r2SCAN+rVV10 run on MoWTe3Se (P-6m2) finished: maximum phonon wavenumber = 296 cm-1, average phonon frequency = 162 cm-1, equivalent Debye temperature for the first phonon frequency moment = 311 K, width of the largest phonon bandgap = 0 cm-1, ZPVE = 30.2 meV/atom, c_v at 298 K = 0.190 J/(g K)